Calculated properties

Calculations on Cu₂HgGeSe₃S (Cm, #8) with DFT (r2SCAN) yield a magnetic moment per formula unit of 0.00 μB. With DFT (r2SCAN), we obtain for Er₃CSe₂ (P-3m1, #164) (remark: 4f moments left out) a magnetic moment per formula unit of 0.00 μB. Calculations on In₂SbSe (P4/mmm, #123) with r2SCAN+rVV10 yield a magnetic moment per formula unit of 0.00 μB. With DFT-PBE, we obtain for Fe₁₂Co₉Ga₂B₆ (Fm-3m, #225) (remark: another spin order may be lower) a magnetic moment per formula unit of 32.86 μB. With TM, we obtain for Fe₁₂Ir₂AlSn (P2/m, #10) (remark: another spin order may be lower) a magnetic moment per formula unit of 31.71 μB. With r2SCAN+rVV10, we obtain for 3R-niobium diselenide (remark: the magnetic order is undecided) a magnetic moment per formula unit of 0.89 μB. With DFT (r2SCAN), we obtain for TlPu₃F₁₀ (C2/m, #12) a magnetic moment per formula unit of 15.00 μB. With DFT (LDA), we obtain for Mn₂Fe₄MgZnN₂ (I4/mmm, #139) (remark: another spin order may be lower) a magnetic moment per formula unit of 8.68 μB. With r2SCAN+D3, we obtain for CrB (Cmcm) (remark: in its own antiferromagnetic order) a magnetic moment per formula unit of 0.00 μB. Calculations on HgCd2Se2S (Cmc21) with r2SCAN+rVV10 yield a magnetic moment per formula unit of 0.00 μB. With DFT-PBE, we obtain for Y₃Au₃Sb₄ (I-43d, #220) a magnetic moment per formula unit of 0.00 μB. With HSE03, we obtain for Cu2MnGeS4 (I-42m) (remark: other calculations of this phase find no net moment) a magnetic moment per formula unit of 5.00 μB. Calculations on CsPt₃In₅Ga (R-3m, #166) with r2SCAN+rVV10 yield a magnetic moment per formula unit of 0.00 μB. With PBE+U, we obtain for Mn₃PO₄F₃ (R3, #146) a magnetic moment per formula unit of 0.00 μB. With PBEsol+U, we obtain for Cs₂VMnF₆ (Fm-3m, #225) a magnetic moment per formula unit of 2.0 μB. Calculations on Zr₃Ir₆FeCo₂ (C2/m, #12) with DFT (r2SCAN) (remark: not the ground state; doubtful: it relaxed to a cell whose proportions differ from the given one's by over 8%) yield a magnetic moment per formula unit of 8.45 μB.